Simulation summary

| Compound | Symmetry | Theory | Remark | Result |
|---|---|---|---|---|
| trigonal Ni₂PtFeMn₂ | P3m1, No. 156 | PET-OMat-S (machine-learned potential) | - | volume 12.7 Å^3/atom |
| CeYSeS | R3m | DFT (r2SCAN) | - | DOS at EF 0.54 per eV per atom |
| monoclinic BiAuMg₃ | P2₁/m, No. 11 | DFT (r2SCAN) | - | real relative permittivity (n² − k²) at 633 nm 1.6; imaginary part of the dielectric constant at a wavelength of 633 nm 25 |
| monoclinic TbSmK₂O₄ | P2/m, No. 10 | DFT (r2SCAN) | 4f levels left out | formation energy relative to the convex hull 3 meV atom⁻¹; ρ 5.63 g cm⁻³ |